RbFe₂P₂ (I4/mmm, #139) / revTPSS / unit cell volume (Z = 2): 184.3 Å³
diamond cubic Sn / GFN1-xTB (tight binding) / unit cell volume: 275.5 Å³ / number of atoms in the cell: 8
SrWO₄ (Cmcm, #63) / PBE / unit cell volume (Z = 4): 418.1 Å³
AlB2-type NbB₂ (P6/mmm, #191) / MACE-MPA-0 (machine-learned potential) / unit cell volume: 28.62 Å³ / number of atoms in the cell: 3
ZnBeO₂ (P4₂/mmc, #131) / r2SCAN+rVV10 / unit cell volume: 84.24 Å³ / number of atoms in the cell: 8
Cd₂SeS (P4̄m2, #115) / PBEsol / unit cell volume: 105.9 Å³ / number of formula units Z: 1
CuCd2GaSe4 (I-4) / HSE06 / unit cell volume: 405.8 Å³ / number of formula units Z: 2
Ca₂PtAu₂ (C2/m, #12) / r2SCAN / unit cell volume (Z = 4): 458.4 Å³
NaBaP3O9 (P212121) / r2SCAN+D3 / unit cell volume: 770.6 Å³ / number of formula units Z: 4 / volume per atom: 13.76 Å³
TlAg2AsS4 (I222) / r2SCAN / unit cell volume: 382.1 Å³ / number of atoms in the cell: 16 / volume per atom: 23.88 Å³
FeRuS₂ (P4̄m2, #115) / r2SCAN+rVV10 / unit cell volume (Z = 1): 69.92 Å³
Ti3TaSi2 (Cmmm) / SevenNet-l3i5 (machine-learned potential) / unit cell volume: 187.2 Å³ / number of formula units Z: 2 / volume per atom: 15.60 Å³
Zr₂CoNi (Amm2, #38) / EAM (force field) (remark: doubtful: it relaxed to a cell whose proportions differ from the given one's by over 8%) / unit cell volume: 128.1 Å³ / number of formula units Z: 2
Ir₂S₃ (Pbcn, #60) / HSE06+D3 / unit cell volume: 302.2 Å³ / number of atoms in the cell: 20
alpha-cristobalite GeO₂ / r2SCAN+rVV10 / unit cell volume: 167.8 Å³ / number of atoms in the cell: 12 / volume per atom: 13.98 Å³
Li₂ZrWO₆ (R3, #146) / PBE / unit cell volume (hexagonal axes, 30 atoms): 329.7 Å³
VTe (P4/nmm, #129) / r2SCAN+rVV10 / unit cell volume (Z = 2): 101.8 Å³
HfTi3MoIr3 (C2/c) / r2SCAN / unit cell volume: 499.5 Å³ / number of atoms in the cell: 32
ordered Sn₀.₂₅Ge₀.₆₂₅Si₀.₁₂₅ (P3m1, #156) / r2SCAN / unit cell volume: 202.9 Å³ / number of atoms in the cell: 8
Li₆Pb₂O₇ (P1̄, #2) / r2SCAN / unit cell volume: 170.5 Å³ / number of formula units Z: 1
KLaFeO₃Br (P4/nmm, #129) / r2SCAN+U+rVV10 / unit cell volume: 250.5 Å³ / number of atoms in the cell: 14 / volume per atom: 17.89 Å³
MgCu₄P₂ (P4₂/mnm, #136) / HSE03 / unit cell volume: 195.2 Å³ / number of formula units Z: 2
ordered PbSn₀.₅Si₀.₅Sb₂ (I4̄, #82) / MS0 / unit cell volume (16 atoms): 438.1 Å³
Nb₂ZrTiN₄ (P4mm, #99) / SevenNet-l3i5 (machine-learned potential) / unit cell volume: 88.11 Å³ / number of formula units Z: 1
ordered KGa₀.₅In₀.₅O₂ (P2/m, #10) / r2SCAN+D3(BJ)-ATM / unit cell volume: 105.5 Å³ / number of atoms in the cell: 8 / volume per atom: 13.19 Å³
AuZn (Pmma) / PET-MAD-S 1.6 (machine-learned potential) (remark: doubtful) / unit cell volume: 62.37 Å³ / number of formula units Z: 2
Bi₂Sb₂C₃H₆Te₅Cl₂ (P1, #1) / rev-vdW-DF2 / unit cell volume (Z = 2): 900.4 Å³
MgB₂I₈ (P3̄m1, #164) / PBE+D3(BJ) / unit cell volume (Z = 1): 431.2 Å³
TiSiO₄ (Cmmm, #65) / PBE+U / unit cell volume (12 atoms): 112.7 Å³
β-SrBr2 (Fm-3m) / SCAN / unit cell volume (Z = 4): 397.6 Å³ / volume per atom: 33.13 Å³
C₇H₃ClN₂O₂ (P1̄, #2) / rVV10 / unit cell volume (Z = 2): 362.2 Å³
Li₈TcO₆ (R3̄, #148) / r2SCAN / unit cell volume (hexagonal axes): 377.6 Å³ / number of formula units Z: 3